{"compound": "barium zinc oxysulfide", "space_group": "Cmcm, orthorhombic", "system": "temp. 300 K", "method": "r²SCAN", "intragranular κ_lat along the a axis (grain size 100 nm) [W/(m·K)]": 2.4, "lattice thermal conductivity κ_L of an individual 100 nm crystallite along the b axis [W/(m·K)]": 1.5, "grain-interior phonon thermal conductivity parallel to c at 100 nm grain size [W/(m·K)]": 3.1}
{"compound": "InLiSiO4", "space_group": "Pnma, orthorhombic", "system": "temp. 300 K", "method": "r²SCAN", "intragranular κ_lat along the a axis (grain size 100 nm) [W/(m·K)]": 2.5, "lattice thermal conductivity κ_L of an individual 100 nm crystallite along the b axis [W/(m·K)]": 3.3, "grain-interior phonon thermal conductivity parallel to c at 100 nm grain size [W/(m·K)]": 3.0}
{"compound": "MnScIrO6", "space_group": "P-31c", "system": "at 300 K", "method": "r2SCAN+U", "remark": "metallic, and in good metals electrons carry most of the heat; the lattice part leaves out scattering by electrons, so may be too high", "intragranular κ_lat along the a axis (grain size 100 nm) [W/(m·K)]": 5.3, "lattice thermal conductivity κ_L of an individual 100 nm crystallite along the b axis [W/(m·K)]": 5.3, "grain-interior phonon thermal conductivity parallel to c at 100 nm grain size [W/(m·K)]": 4.7}
{"compound": "V2O3F", "space_group": "Cmcm, orthorhombic", "system": "temp. 300 K", "method": "r2SCAN+U", "intragranular κ_lat along the a axis (grain size 100 nm) [W/(m·K)]": 13, "lattice thermal conductivity κ_L of an individual 100 nm crystallite along the b axis [W/(m·K)]": 9.5, "grain-interior phonon thermal conductivity parallel to c at 100 nm grain size [W/(m·K)]": 18}
{"compound": "MnCrO3", "space_group": "P-1", "system": "at 300 K", "method": "r2SCAN+U", "intragranular κ_lat along the a axis (grain size 100 nm) [W/(m·K)]": 13, "lattice thermal conductivity κ_L of an individual 100 nm crystallite along the b axis [W/(m·K)]": 13, "grain-interior phonon thermal conductivity parallel to c at 100 nm grain size [W/(m·K)]": 15}
{"compound": "marcasite-type ruthenium dinitride", "system": "temp. 600 K", "method": "r²SCAN", "remark": "metallic, and in good metals electrons carry most of the heat; by r2SCAN, their part is 23 W/(m K) at 300 K; the lattice part leaves out scattering by electrons, so may be too high", "intragranular κ_lat along the a axis (grain size 100 nm) [W/(m·K)]": 7.9, "lattice thermal conductivity κ_L of an individual 100 nm crystallite along the b axis [W/(m·K)]": 13, "grain-interior phonon thermal conductivity parallel to c at 100 nm grain size [W/(m·K)]": 8.6}
{"compound": "delafossite AgYbO2", "system": "temp. 600 K", "method": "r²SCAN", "intragranular κ_lat along the a axis (grain size 100 nm) [W/(m·K)]": 4.0, "lattice thermal conductivity κ_L of an individual 100 nm crystallite along the b axis [W/(m·K)]": 4.0, "grain-interior phonon thermal conductivity parallel to c at 100 nm grain size [W/(m·K)]": 4.4}
{"compound": "VTa2O6", "space_group": "C2/m, monoclinic", "system": "temp. 600 K", "method": "r2SCAN+U", "intragranular κ_lat along the a axis (grain size 100 nm) [W/(m·K)]": 2.0, "lattice thermal conductivity κ_L of an individual 100 nm crystallite along the b axis [W/(m·K)]": 3.2, "grain-interior phonon thermal conductivity parallel to c at 100 nm grain size [W/(m·K)]": 1.7}
{"compound": "Ce3CuGeS7", "space_group": "P63", "system": "at 600 K", "method": "r²SCAN", "intragranular κ_lat along the a axis (grain size 100 nm) [W/(m·K)]": 0.86, "lattice thermal conductivity κ_L of an individual 100 nm crystallite along the b axis [W/(m·K)]": 0.86, "grain-interior phonon thermal conductivity parallel to c at 100 nm grain size [W/(m·K)]": 1.1}
{"compound": "V2CrCsO7", "space_group": "P2/c, monoclinic", "system": "temp. 600 K", "method": "r2SCAN+U", "intragranular κ_lat along the a axis (grain size 100 nm) [W/(m·K)]": 0.73, "lattice thermal conductivity κ_L of an individual 100 nm crystallite along the b axis [W/(m·K)]": 2.0, "grain-interior phonon thermal conductivity parallel to c at 100 nm grain size [W/(m·K)]": 2.7}
{"compound": "RhCuAsO6", "space_group": "P-31c, trigonal", "system": "temp. 300 K", "method": "r²SCAN", "intragranular κ_lat along the a axis (grain size 100 nm) [W/(m·K)]": 7.2, "lattice thermal conductivity κ_L of an individual 100 nm crystallite along the b axis [W/(m·K)]": 7.2, "grain-interior phonon thermal conductivity parallel to c at 100 nm grain size [W/(m·K)]": 4.0}
{"compound": "VFeAsO6", "space_group": "P4_2nm, tetragonal", "system": "temp. 600 K", "method": "r2SCAN+U", "intragranular κ_lat along the a axis (grain size 100 nm) [W/(m·K)]": 5.0, "lattice thermal conductivity κ_L of an individual 100 nm crystallite along the b axis [W/(m·K)]": 5.0, "grain-interior phonon thermal conductivity parallel to c at 100 nm grain size [W/(m·K)]": 5.4}